DFT results

Cd5TeS4 [P3m1] was studied in r2SCAN+rVV10, where its Cd 4d orbital occupancy per atom equals 10, its normalized first moment of the occupied Cd 4d projected density of states about the VBM equals -8.93 eV, its Te 5s orbital occupancy per atom equals 1.9, its normalized first moment of the occupied Te 5s projected density of states about the VBM equals -11.24 eV, its Te 5p orbital occupancy per atom equals 5.1 and its normalized first moment of the occupied Te 5p projected density of states about the VBM equals -2.44 eV. Within r²SCAN, CeP2 [Cc] is found to have a Ce 5d orbital occupancy per atom of 2.0, a normalized first moment of the occupied Ce 5d projected density of states about the VBM of -3.63 eV, a Ce 4f orbital occupancy per atom of 1.2, a normalized first moment of the occupied Ce 4f projected density of states about the VBM of -0.43 eV, a P 3p orbital occupancy per atom of 3.5 and a normalized first moment of the occupied P 3p projected density of states about the VBM of -3.45 eV. Ca2NiIr3As4 [P-4m2] was studied in r²SCAN, where its Ni 3d orbital occupancy per atom equals 8.9, its occupied Ni 3d band center relative to the Fermi level equals -1.87 eV, its Ir 5d orbital occupancy per atom equals 8.0, its occupied Ir 5d band center relative to the Fermi level equals -3.25 eV, its As 4s orbital occupancy per atom equals 1.6 and its occupied As 4s band center relative to the Fermi level equals -12.27 eV. Within r2SCAN+U, NaCa3MgFeSi4O14 [P1] is found to have a Fe 3d orbital occupancy per atom of 5.7, a normalized first moment of the occupied Fe 3d projected density of states about the VBM of -5.17 eV, a Si 3p orbital occupancy per atom of 0.9, a normalized first moment of the occupied Si 3p projected density of states about the VBM of -3.79 eV, an O 2p orbital occupancy per atom of 5.2 and a normalized first moment of the occupied O 2p projected density of states about the VBM of -2.24 eV. BaMgIn [P4/nmm] was studied in r²SCAN, where its Ba 5p orbital occupancy per atom equals 6.0, its occupied Ba 5p band center relative to the Fermi level equals -14.04 eV, its In 5s orbital occupancy per atom equals 1.7, its occupied In 5s band center relative to the Fermi level equals -5.17 eV, its In 5p orbital occupancy per atom equals 3.5 and its occupied In 5p band center relative to the Fermi level equals -1.15 eV. Within r²SCAN, Hf4W2Al3C3 [C2/c] is found to have a C 2p orbital occupancy per atom of 3.2 and an occupied C 2p band center relative to the Fermi level of -4.65 eV. Within r2SCAN+rVV10, Sr2HgAsP [Cmc2_1] is found to have a P 3p orbital occupancy per atom of 4.7 and a normalized first moment of the occupied P 3p projected density of states about the VBM of -1.92 eV. AgPbAsTe3 [P21/m] was studied in r2SCAN+rVV10, where its Ag 4d orbital occupancy per atom equals 9.9, its normalized first moment of the occupied Ag 4d projected density of states about the VBM equals -4.24 eV, its Pb 6s orbital occupancy per atom equals 1.9, its normalized first moment of the occupied Pb 6s projected density of states about the VBM equals -7.84 eV, its Pb 6p orbital occupancy per atom equals 1.9 and its normalized first moment of the occupied Pb 6p projected density of states about the VBM equals -3.38 eV. Within r²SCAN, SrCo2C2 [I4/mmm] is found to have a Co 3d orbital occupancy per atom of 7.7, an occupied Co 3d band center relative to the Fermi level of -2.84 eV, a C 2p orbital occupancy per atom of 3.5 and an occupied C 2p band center relative to the Fermi level of -4.51 eV. Within r²SCAN, InF2 [C2/c] is found to have an In 5s orbital occupancy per atom of 1.1, a normalized first moment of the occupied In 5s projected density of states about the VBM of -3.03 eV, an In 5p orbital occupancy per atom of 0.5, a normalized first moment of the occupied In 5p projected density of states about the VBM of -5.15 eV, a F 2p orbital occupancy per atom of 5.5 and a normalized first moment of the occupied F 2p projected density of states about the VBM of -5.23 eV. Ti2Rh2SbAs [Pm] was studied in r²SCAN, where its Ti 3d orbital occupancy per atom equals 2.8, its normalized first moment of the occupied Ti 3d projected density of states about the VBM equals -1.83 eV, its Rh 4d orbital occupancy per atom equals 8.4, its normalized first moment of the occupied Rh 4d projected density of states about the VBM equals -3.07 eV, its Sb 5s orbital occupancy per atom equals 1.5 and its normalized first moment of the occupied Sb 5s projected density of states about the VBM equals -10.18 eV. Bi2In3S7 [Cmc21] was studied in r2SCAN+rVV10, where its Bi 6s orbital occupancy per atom equals 1.9, its occupied Bi 6s band center relative to the Fermi level equals -11.46 eV, its Bi 6p orbital occupancy per atom equals 2.2, its In 5s orbital occupancy per atom equals 1.1, its occupied In 5s band center relative to the Fermi level equals -7.01 eV and its In 5p orbital occupancy per atom equals 1.5. Within r²SCAN, ZrFe10Si2 [Immm] is found to have a Zr 4d orbital occupancy per atom of 3.2, an occupied Zr 4d band center relative to the Fermi level of -2.56 eV, a Fe 3d orbital occupancy per atom of 6.8, an occupied Fe 3d band center relative to the Fermi level of -2.60 eV, a Si 3p orbital occupancy per atom of 3.3 and an occupied Si 3p band center relative to the Fermi level of -4.44 eV. Within r²SCAN, Fe4Pt5Al [P4/mmm] is found to have a Fe 3d orbital occupancy per atom of 6.5, an occupied Fe 3d band center relative to the Fermi level of -3.36 eV, a Pt 5d orbital occupancy per atom of 9.0, an occupied Pt 5d band center relative to the Fermi level of -4.03 eV, an Al 3p orbital occupancy per atom of 2.3 and an occupied Al 3p band center relative to the Fermi level of -5.49 eV. Within r²SCAN, Y12Ni6Sn [Im-3] is found to have a Sn 5p orbital occupancy per atom of 3.3 and an occupied Sn 5p band center relative to the Fermi level of -2.12 eV. BiSbTe3 [P2/m] was studied in r2SCAN+rVV10, where its Te 5s orbital occupancy per atom equals 1.9, its normalized first moment of the occupied Te 5s projected density of states about the VBM equals -11.11 eV, its Te 5p orbital occupancy per atom equals 4.3 and its normalized first moment of the occupied Te 5p projected density of states about the VBM equals -2.60 eV.